Computed values

## La3ScS6 [Pnnm, No. 58]
r²SCAN results
CV at 50 K: 60 J/(mol K)
CV at 100 K: 145 J/(mol K)
CV at 200 K: 213 J/(mol K)
CV at 298 K: 232 J/(mol K)
CV at 600 K: 245 J/(mol K)
CV at 1000 K: 248 J/(mol K)

## CaCd2P2 [P-3m1, No. 164]
r²SCAN results
CV at 50 K: 40.5 J/(mol K)
CV at 100 K: 79.0 J/(mol K)
CV at 200 K: 108.5 J/(mol K)
CV at 298 K: 117.0 J/(mol K)
CV at 600 K: 122.5 J/(mol K)
CV at 1000 K: 124.0 J/(mol K)

## Na2ZnGe2Se6 [I4/mcm]
r²SCAN+rVV10 results
CV at 50 K: 109 J/(mol K)
CV at 100 K: 190 J/(mol K)
CV at 200 K: 245 J/(mol K)
CV at 298 K: 261 J/(mol K)
CV at 600 K: 271 J/(mol K)
CV at 1000 K: 273 J/(mol K)

## KPrTe2 [R-3m]
r²SCAN+rVV10 results
CV at 50 K: 54.0 J/(mol K)
CV at 100 K: 83.6 J/(mol K)
CV at 200 K: 95.2 J/(mol K)
CV at 298 K: 97.6 J/(mol K)
CV at 600 K: 99.2 J/(mol K)
CV at 1000 K: 99.6 J/(mol K)

## Mn3AlC [Pm-3m, No. 221]
r²SCAN results
CV at 50 K: 17.0 J/(mol K)
CV at 100 K: 53.0 J/(mol K)
CV at 200 K: 88.5 J/(mol K)
CV at 298 K: 103.5 J/(mol K)
CV at 600 K: 118.0 J/(mol K)
CV at 1000 K: 122.0 J/(mol K)
measured: heat capacity 124.4 J/(mol K) (305.15 K)

## CuMnTe4O10 [P42/nbc]
r²SCAN+U results
CV at 50 K: 67 J/(mol K)
CV at 100 K: 150 J/(mol K)
CV at 200 K: 256 J/(mol K)
CV at 298 K: 312 J/(mol K)
CV at 600 K: 371 J/(mol K)
CV at 1000 K: 389 J/(mol K)

## Rb2LiVO4 [Cmc21, No. 36]
r²SCAN results
CV at 50 K: 52.0 J/(mol K)
CV at 100 K: 89.6 J/(mol K)
CV at 200 K: 132.8 J/(mol K)
CV at 298 K: 156.0 J/(mol K)
CV at 600 K: 184.8 J/(mol K)
CV at 1000 K: 193.6 J/(mol K)

## Na2PtTeO6 [P-31c, No. 163]
r²SCAN results
CV at 50 K: 25 J/(mol K)
CV at 100 K: 75 J/(mol K)
CV at 200 K: 147 J/(mol K)
CV at 298 K: 188 J/(mol K)
CV at 600 K: 230 J/(mol K)
CV at 1000 K: 242 J/(mol K)

## SrSO4 [P6422, No. 181]
r²SCAN results
CV at 50 K: 24.6 J/(mol K)
CV at 100 K: 53.4 J/(mol K)
CV at 200 K: 81.6 J/(mol K)
CV at 298 K: 100.2 J/(mol K)
CV at 600 K: 129.0 J/(mol K)
CV at 1000 K: 141.0 J/(mol K)
measured: SrSO4 (Pnma): heat capacity 101.7 J/(mol K) (298 K)

## K5CuSb2 [R-3m, No. 166]
r²SCAN+rVV10 results
CV at 50 K: 114.4 J/(mol K)
CV at 100 K: 168.0 J/(mol K)
CV at 200 K: 190.4 J/(mol K)
CV at 298 K: 195.2 J/(mol K)
CV at 600 K: 198.4 J/(mol K)
CV at 1000 K: 199.2 J/(mol K)

## SrV4O10 [P-1, No. 2]
r²SCAN+U results
CV at 50 K: 36 J/(mol K)
CV at 100 K: 108 J/(mol K)
CV at 200 K: 214 J/(mol K)
CV at 298 K: 273 J/(mol K)
CV at 600 K: 340 J/(mol K)
CV at 1000 K: 362 J/(mol K)

## TaZn2 [P63/mmc, No. 194]
r²SCAN results
CV at 50 K: 19.8 J/(mol K)
CV at 100 K: 48.0 J/(mol K)
CV at 200 K: 66.0 J/(mol K)
CV at 298 K: 70.5 J/(mol K)
CV at 600 K: 73.8 J/(mol K)
CV at 1000 K: 74.4 J/(mol K)

## NiMnTeS [R3m, No. 160]
r²SCAN+rVV10 results
CV at 50 K: 30.0 J/(mol K)
CV at 100 K: 60.8 J/(mol K)
CV at 200 K: 85.6 J/(mol K)
CV at 298 K: 92.8 J/(mol K)
CV at 600 K: 98.0 J/(mol K)
CV at 1000 K: 99.2 J/(mol K)

## GdSI [Pmmn, No. 59]
r²SCAN+rVV10 results
CV at 50 K: 32.7 J/(mol K)
CV at 100 K: 53.4 J/(mol K)
CV at 200 K: 67.5 J/(mol K)
CV at 298 K: 71.4 J/(mol K)
CV at 600 K: 73.8 J/(mol K)
CV at 1000 K: 74.4 J/(mol K)

## alpha-TiNBr [Pmmn]
r²SCAN+rVV10 results
CV at 50 K: 14.4 J/(mol K)
CV at 100 K: 30.6 J/(mol K)
CV at 200 K: 50.1 J/(mol K)
CV at 298 K: 60.0 J/(mol K)
CV at 600 K: 70.2 J/(mol K)
CV at 1000 K: 73.2 J/(mol K)

## defect pyrochlore NaSbO3
r²SCAN results
CV at 50 K: 15.5 J/(mol K)
CV at 100 K: 43.5 J/(mol K)
CV at 200 K: 78.0 J/(mol K)
CV at 298 K: 96.0 J/(mol K)
CV at 600 K: 115.5 J/(mol K)
CV at 1000 K: 121.0 J/(mol K)